DFT results

| Crystal | Symmetry | Theory | Result |
|---|---|---|---|
| Li3Nb4O12 | P1 | r2SCAN | 45 component of the elastic stiffness tensor in Voigt notation -2.1 GPa; 46 component of the elastic stiffness tensor in Voigt notation -7.9 GPa; 56 component of the elastic stiffness tensor in Voigt notation 6.7 GPa |
| Ba2La2Mn4O11 | Cmmm | r²SCAN+U | 44 component of the elastic stiffness tensor in Voigt notation 80.9 GPa; 55 component of the elastic stiffness tensor in Voigt notation 103 GPa; 66 component of the elastic stiffness tensor in Voigt notation 76.4 GPa |
| Lu2Te5O13 | P-1 | r²SCAN+rVV10 | 44 component of the elastic stiffness tensor in Voigt notation 25.5 GPa; 55 component of the elastic stiffness tensor in Voigt notation 40.8 GPa; 66 component of the elastic stiffness tensor in Voigt notation 28.3 GPa; 14 component of the elastic stiffness tensor in Voigt notation 8.3 GPa; 15 component of the elastic stiffness tensor in Voigt notation -2.7 GPa; 16 component of the elastic stiffness tensor in Voigt notation -0.4 GPa |
| RuZnSn<sub>4</sub> | I4/mcm | r2SCAN | 11 component of the elastic stiffness tensor in Voigt notation 168 GPa; 12 component of the elastic stiffness tensor in Voigt notation 40.3 GPa; 13 component of the elastic stiffness tensor in Voigt notation 51.1 GPa; 33 component of the elastic stiffness tensor in Voigt notation 210 GPa; 44 component of the elastic stiffness tensor in Voigt notation 37.7 GPa; 66 component of the elastic stiffness tensor in Voigt notation 55.9 GPa |
| FeIr4 | I4/m | r2SCAN | 11 component of the elastic stiffness tensor in Voigt notation 517 GPa; 12 component of the elastic stiffness tensor in Voigt notation 206 GPa; 13 component of the elastic stiffness tensor in Voigt notation 240 GPa; 33 component of the elastic stiffness tensor in Voigt notation 474 GPa; 44 component of the elastic stiffness tensor in Voigt notation 223 GPa; 66 component of the elastic stiffness tensor in Voigt notation 205 GPa |
| V<sub>9</sub>Mo<sub>2</sub> | C2/m | r2SCAN | 11 component of the elastic stiffness tensor in Voigt notation 239 GPa; 12 component of the elastic stiffness tensor in Voigt notation 176 GPa; 13 component of the elastic stiffness tensor in Voigt notation 179 GPa; 22 component of the elastic stiffness tensor in Voigt notation 253 GPa; 23 component of the elastic stiffness tensor in Voigt notation 167 GPa; 33 component of the elastic stiffness tensor in Voigt notation 237 GPa |
| C<sub>7</sub>H<sub>5</sub>CuN<sub>5</sub>O<sub>3</sub> | P-1 | r²SCAN+rVV10 | 45 component of the elastic stiffness tensor in Voigt notation 6.1 GPa; 46 component of the elastic stiffness tensor in Voigt notation -8.4 GPa; 56 component of the elastic stiffness tensor in Voigt notation -5.2 GPa |
| Zn<sub>2</sub>InAsO<sub>6</sub> | C2/c | r2SCAN | 11 component of the elastic stiffness tensor in Voigt notation 206 GPa; 12 component of the elastic stiffness tensor in Voigt notation 92.9 GPa; 13 component of the elastic stiffness tensor in Voigt notation 108 GPa; 22 component of the elastic stiffness tensor in Voigt notation 284 GPa; 23 component of the elastic stiffness tensor in Voigt notation 137 GPa; 33 component of the elastic stiffness tensor in Voigt notation 330 GPa |
| Sr<sub>2</sub>PtCuAl<sub>4</sub> | Amm2 | r2SCAN | 11 component of the elastic stiffness tensor in Voigt notation 123 GPa; 12 component of the elastic stiffness tensor in Voigt notation 43.6 GPa; 13 component of the elastic stiffness tensor in Voigt notation 28.5 GPa; 22 component of the elastic stiffness tensor in Voigt notation 140 GPa; 23 component of the elastic stiffness tensor in Voigt notation 28.3 GPa; 33 component of the elastic stiffness tensor in Voigt notation 84.3 GPa |
| TiVAl | P6<sub>3</sub>/mmc | r2SCAN | 11 component of the elastic stiffness tensor in Voigt notation 254 GPa; 12 component of the elastic stiffness tensor in Voigt notation 82.8 GPa; 13 component of the elastic stiffness tensor in Voigt notation 33.7 GPa; 33 component of the elastic stiffness tensor in Voigt notation 228 GPa; 44 component of the elastic stiffness tensor in Voigt notation 76.0 GPa |
| C<sub>11</sub>H<sub>11</sub>N<sub>5</sub>O<sub>4</sub> | P-1 | r²SCAN+rVV10 | 24 component of the elastic stiffness tensor in Voigt notation -1.8 GPa; 25 component of the elastic stiffness tensor in Voigt notation 0.4 GPa; 26 component of the elastic stiffness tensor in Voigt notation 14.7 GPa; 34 component of the elastic stiffness tensor in Voigt notation 2.9 GPa; 35 component of the elastic stiffness tensor in Voigt notation 9.6 GPa; 36 component of the elastic stiffness tensor in Voigt notation 1.7 GPa |
| BaSn<sub>2</sub>Bi | Cm | r²SCAN+rVV10 | 44 component of the elastic stiffness tensor in Voigt notation 13.8 GPa; 55 component of the elastic stiffness tensor in Voigt notation 16.2 GPa; 66 component of the elastic stiffness tensor in Voigt notation 16.3 GPa; 15 component of the elastic stiffness tensor in Voigt notation -4.2 GPa; 25 component of the elastic stiffness tensor in Voigt notation 4.4 GPa; 35 component of the elastic stiffness tensor in Voigt notation 2.0 GPa |
| ScZn<sub>3</sub>P<sub>3</sub> | P6<sub>3</sub>/mmc | r2SCAN | 11 component of the elastic stiffness tensor in Voigt notation 184 GPa; 12 component of the elastic stiffness tensor in Voigt notation 71.2 GPa; 13 component of the elastic stiffness tensor in Voigt notation 34.2 GPa; 33 component of the elastic stiffness tensor in Voigt notation 149 GPa; 44 component of the elastic stiffness tensor in Voigt notation 37.9 GPa |
| MgMnGeO4 | Pnma | r²SCAN+U | 11 component of the elastic stiffness tensor in Voigt notation 167 GPa; 12 component of the elastic stiffness tensor in Voigt notation 80.2 GPa; 13 component of the elastic stiffness tensor in Voigt notation 73.0 GPa; 22 component of the elastic stiffness tensor in Voigt notation 205 GPa; 23 component of the elastic stiffness tensor in Voigt notation 78.7 GPa; 33 component of the elastic stiffness tensor in Voigt notation 278 GPa |
| Mn<sub>3</sub>Sn<sub>2</sub>S<sub>2</sub> | R-3m | r2SCAN | 11 component of the elastic stiffness tensor in Voigt notation 79.5 GPa; 12 component of the elastic stiffness tensor in Voigt notation 10.5 GPa; 13 component of the elastic stiffness tensor in Voigt notation 33.9 GPa; 33 component of the elastic stiffness tensor in Voigt notation 122 GPa; 44 component of the elastic stiffness tensor in Voigt notation 32.4 GPa; 14 component of the elastic stiffness tensor in Voigt notation 2.7 GPa |
| Ba<sub>2</sub>Ga<sub>3</sub>Bi<sub>2</sub> | C2/m | r²SCAN+rVV10 | 11 component of the elastic stiffness tensor in Voigt notation 54.1 GPa; 12 component of the elastic stiffness tensor in Voigt notation 28.8 GPa; 13 component of the elastic stiffness tensor in Voigt notation 8.6 GPa; 22 component of the elastic stiffness tensor in Voigt notation 51.2 GPa; 23 component of the elastic stiffness tensor in Voigt notation 25.4 GPa; 33 component of the elastic stiffness tensor in Voigt notation 78.0 GPa |
| Ho<sub>2</sub>Zn(SO<sub>4</sub>)<sub>2</sub>(TeO<sub>3</sub>)<sub>2</sub> | P-1 | r2SCAN | 11 component of the elastic stiffness tensor in Voigt notation 116 GPa; 12 component of the elastic stiffness tensor in Voigt notation 23.6 GPa; 13 component of the elastic stiffness tensor in Voigt notation 39.8 GPa; 22 component of the elastic stiffness tensor in Voigt notation 110 GPa; 23 component of the elastic stiffness tensor in Voigt notation 37.4 GPa; 33 component of the elastic stiffness tensor in Voigt notation 83.7 GPa |
| La2Rh2Sn3 | C2/m | r2SCAN | 46 component of the elastic stiffness tensor in Voigt notation -11.1 GPa |
| monoclinic LiErO<sub>2</sub> | - | r2SCAN | 44 component of the elastic stiffness tensor in Voigt notation 63.2 GPa; 55 component of the elastic stiffness tensor in Voigt notation 63.7 GPa; 66 component of the elastic stiffness tensor in Voigt notation 56.4 GPa; 15 component of the elastic stiffness tensor in Voigt notation 43.1 GPa; 25 component of the elastic stiffness tensor in Voigt notation 2.0 GPa; 35 component of the elastic stiffness tensor in Voigt notation 29.2 GPa |
| Sc<sub>2</sub>O<sub>2</sub>Te | I4/mmm | r2SCAN | 11 component of the elastic stiffness tensor in Voigt notation 230 GPa; 12 component of the elastic stiffness tensor in Voigt notation 58.5 GPa; 13 component of the elastic stiffness tensor in Voigt notation 41.0 GPa; 33 component of the elastic stiffness tensor in Voigt notation 157 GPa; 44 component of the elastic stiffness tensor in Voigt notation 19.4 GPa; 66 component of the elastic stiffness tensor in Voigt notation 78.9 GPa |
| BiHP<sub>4</sub>O<sub>12</sub> | P-1 | r2SCAN | 11 component of the elastic stiffness tensor in Voigt notation 104 GPa; 12 component of the elastic stiffness tensor in Voigt notation 3.6 GPa; 13 component of the elastic stiffness tensor in Voigt notation 29.4 GPa; 22 component of the elastic stiffness tensor in Voigt notation 75.3 GPa; 23 component of the elastic stiffness tensor in Voigt notation 16.6 GPa; 33 component of the elastic stiffness tensor in Voigt notation 94.8 GPa |
| ordered Mg<sub>1.5</sub>Zn<sub>3.5</sub>Au | R-3m | r2SCAN | 11 component of the elastic stiffness tensor in Voigt notation 142 GPa; 12 component of the elastic stiffness tensor in Voigt notation 62.5 GPa; 13 component of the elastic stiffness tensor in Voigt notation 51.7 GPa; 33 component of the elastic stiffness tensor in Voigt notation 184 GPa; 44 component of the elastic stiffness tensor in Voigt notation 41.7 GPa; 14 component of the elastic stiffness tensor in Voigt notation 2.2 GPa |
| GeO2 | Pna21 | r2SCAN | 44 component of the elastic stiffness tensor in Voigt notation 39.8 GPa; 55 component of the elastic stiffness tensor in Voigt notation 13.2 GPa; 66 component of the elastic stiffness tensor in Voigt notation 25.6 GPa |
| C<sub>18</sub>H<sub>12</sub>N<sub>2</sub>NiS<sub>2</sub> | P2<sub>1</sub>/c | r²SCAN+rVV10 | 11 component of the elastic stiffness tensor in Voigt notation 36.8 GPa; 12 component of the elastic stiffness tensor in Voigt notation 11.1 GPa; 13 component of the elastic stiffness tensor in Voigt notation 9.4 GPa; 22 component of the elastic stiffness tensor in Voigt notation 23.6 GPa; 23 component of the elastic stiffness tensor in Voigt notation 17.3 GPa; 33 component of the elastic stiffness tensor in Voigt notation 21.9 GPa |
| TlCu<sub>3</sub>S<sub>2</sub> | C2/m | r2SCAN | 44 component of the elastic stiffness tensor in Voigt notation 12.6 GPa; 55 component of the elastic stiffness tensor in Voigt notation 15.1 GPa; 66 component of the elastic stiffness tensor in Voigt notation 17.0 GPa; 15 component of the elastic stiffness tensor in Voigt notation -2.3 GPa; 25 component of the elastic stiffness tensor in Voigt notation 4.8 GPa; 35 component of the elastic stiffness tensor in Voigt notation 1.1 GPa |
| CaYMn<sub>2</sub>O<sub>6</sub> | Pmc2<sub>1</sub> | r²SCAN+U | 11 component of the elastic stiffness tensor in Voigt notation 272 GPa; 12 component of the elastic stiffness tensor in Voigt notation 151 GPa; 13 component of the elastic stiffness tensor in Voigt notation 148 GPa; 22 component of the elastic stiffness tensor in Voigt notation 286 GPa; 23 component of the elastic stiffness tensor in Voigt notation 126 GPa; 33 component of the elastic stiffness tensor in Voigt notation 265 GPa |
| BaB<sub>4</sub>Se<sub>7</sub> | Pmn2<sub>1</sub> | r2SCAN | 44 component of the elastic stiffness tensor in Voigt notation 34.4 GPa; 55 component of the elastic stiffness tensor in Voigt notation 45.1 GPa; 66 component of the elastic stiffness tensor in Voigt notation 46.2 GPa |
| Ca<sub>2</sub>NiAuN | P4/mmm | r2SCAN | 11 component of the elastic stiffness tensor in Voigt notation 143 GPa; 12 component of the elastic stiffness tensor in Voigt notation 31.5 GPa; 13 component of the elastic stiffness tensor in Voigt notation 48.6 GPa; 33 component of the elastic stiffness tensor in Voigt notation 248 GPa; 44 component of the elastic stiffness tensor in Voigt notation 35.5 GPa; 66 component of the elastic stiffness tensor in Voigt notation 28.7 GPa |
| Ti<sub>2</sub>PdPtAl<sub>2</sub> | P-6m2 | r2SCAN | 11 component of the elastic stiffness tensor in Voigt notation 295 GPa; 12 component of the elastic stiffness tensor in Voigt notation 132 GPa; 13 component of the elastic stiffness tensor in Voigt notation 98.9 GPa; 33 component of the elastic stiffness tensor in Voigt notation 205 GPa; 44 component of the elastic stiffness tensor in Voigt notation 35.4 GPa |
| wolframite-type ZnMoO<sub>4</sub> | - | r2SCAN | 11 component of the elastic stiffness tensor in Voigt notation 235 GPa; 12 component of the elastic stiffness tensor in Voigt notation 99.7 GPa; 13 component of the elastic stiffness tensor in Voigt notation 121 GPa; 22 component of the elastic stiffness tensor in Voigt notation 188 GPa; 23 component of the elastic stiffness tensor in Voigt notation 111 GPa; 33 component of the elastic stiffness tensor in Voigt notation 286 GPa |
| C<sub>40</sub>H<sub>24</sub>F<sub>4</sub>N<sub>2</sub>O<sub>8</sub>Rh<sub>2</sub> | P-1 | r²SCAN+rVV10 | 44 component of the elastic stiffness tensor in Voigt notation 3.6 GPa; 55 component of the elastic stiffness tensor in Voigt notation 4.5 GPa; 66 component of the elastic stiffness tensor in Voigt notation 2.9 GPa; 14 component of the elastic stiffness tensor in Voigt notation -1.6 GPa; 15 component of the elastic stiffness tensor in Voigt notation 0.6 GPa; 16 component of the elastic stiffness tensor in Voigt notation -2.1 GPa |
| Sc<sub>2</sub>Pd<sub>2</sub>Zn<sub>3</sub> | C2/m | r2SCAN | 46 component of the elastic stiffness tensor in Voigt notation 0.6 GPa |